Crystal & Symmetry & Case & Functional & Remark & Energy of defect formation with the Fermi level at the gap centre [eV] \\
\hline
ordered Mg₀.₂₅Hg₀.₂₅Zn₀.₅Se & I-42m, no. 121 & missing Hg atom (VHg), in the growth that favours it most & r2SCAN+rVV10 with HSE06 band edges & further charges may be stable & 1.54 \\
Ga₂BaAs₂ & P2₁/c, no. 14 & As-site Sn (SnAs), site 4e at 0.24 0.68 0.05, in the growth that favours it most & r2SCAN+rVV10 with HSE06 band edges & - & 0.65 \\
Sc₂YN₃ & P-3m1, no. 164 & native N interstitial (Nᵢ), in the growth that favours it most & r2SCAN with HSE06 band edges & further charges may be stable & 4.42 \\
ordered Ge₀.₃₁₂₅Si₀.₆₈₇₅ & Cm, no. 8 & Ge-site As (AsGe), site 2a at 0.87 0 0.06, in the growth that favours it most & r2SCAN with HSE06 band edges & - & 0.45 \\
4H-SiC & P6₃mc, no. 186 & Si-site Ga (GaSi), site 2b at 1/3 2/3 0.25, in the growth that favours it most & r2SCAN with HSE06 band edges & further charges may be stable & 1.18 \\
RbDyS2 & R-3m & interstitial S, in the growth that favours it most & r2SCAN+rVV10 with HSE06 band edges & further charges may be stable & 1.53 \\
Sn₂ZnO₅ & Cmcm, no. 63 & native O interstitial (Oᵢ), in the growth that favours it most & r2SCAN with HSE06 band edges & - & 2.57 \\
orthorhombic SiAs2 & Pbam & Sn on As's site, site 4h at 0.1 0.61 0.5, in the growth that favours it most & r2SCAN+rVV10 with HSE06 band edges & - & 0.61 \\
BaS₃ & P-42₁m, no. 113 & S-site Br (BrS), site 4e at 0.18 0.68 0.48, in the growth that favours it most & r2SCAN+rVV10 with HSE06 band edges & - & 1.18 \\
Zn₂Sr₂As₃ & C2/m, no. 12 & As-site S (SAs), site 4i at 0.35 0 0.71, in the growth that favours it most & r2SCAN with HSE06 band edges & - & 1.51 \\
In3AlP4 & P-43m & Al on In's site, in the growth that favours it most & r2SCAN with HSE06 band edges & - & 0.06 \\
In₂Ba₃P₄ & C2/c, no. 15 & missing P atom (VP), site 8f at 0.16 0.09 0.57, in the growth that favours it most & r2SCAN+rVV10 with HSE06 band edges & - & 1.31 \\
novgorodovaite (Ca₂(C₂O₄)Cl₂·2H₂O) & - & missing Ca atom (VCa), in equilibrium with the phases into which the crystal would decompose & r2SCAN with HSE06 band edges & further charges may be stable & 2.71 \\
ZrF4 & P21/c & interstitial F, in the growth that favours it most & r2SCAN with HSE06 band edges & - & 0.88 \\
HfInCuS₄ & Imma, no. 74 & missing S atom (VS), site 8i at 0.25 0.25 0.01, in the growth that favours it most & r2SCAN with HSE06 band edges & further charges may be stable & 0.80 \\
BiY₃O₇ & P-1, no. 2 & missing O atom (VO), site 2i at 0.45 0.36 0.66, in equilibrium with the phases into which the crystal would decompose & r2SCAN with HSE06 band edges & further charges may be stable & 0.64 \\
rock-salt MgSe & Fm-3m & interstitial Se, in the growth that favours it most & r2SCAN with HSE06 band edges & - & 2.56 \\
pyrochlore In₂Ge₂O₇ & - & In-site Sn (SnIn), in the growth that favours it most & r2SCAN with HSE06 band edges & further charges may be stable & -0.49 \\
BaAlBO₃F₂ & P-62c, no. 190 & Al-site Si (SiAl), in the growth that favours it most & r2SCAN with HSE06 band edges & further charges may be stable & 0.24 \\
AgBS2 & R3c & Be on B's site, in the growth that favours it most & r2SCAN with HSE06 band edges & further charges may be stable & 0.66 \\
BaN₆ & P2₁/m, no. 11 & missing Ba atom (VBa), in equilibrium with the phases into which the crystal would decompose & r2SCAN with HSE06 band edges & further charges may be stable & 4.60 \\
hexagonal InGaO3 & P63/mmc & Ga on In's site, in the growth that favours it most & r2SCAN with HSE06 band edges & - & 0.34 \\
antimonselite (Sb₂Se₃) & - & Sb-site In (InSb), site 4c at 0.36 0.25 0.96, in the growth that favours it most & r2SCAN+rVV10 with HSE06 band edges & further charges may be stable & 0.49 \\
Si2ON2 & Cmc21 & Cl on N's site, in the growth that favours it most & r2SCAN with HSE06 band edges & - & 5.02 \\